Simulation summary

Formula	Symmetry	Theory	ε<sub>1</sub> at 633 nm	Imaginary part of the dielectric function at 633 nm
orthorhombic W<sub>3</sub>TaB<sub>4</sub>	Pmm2, no. 25	r2SCAN	-6.3	16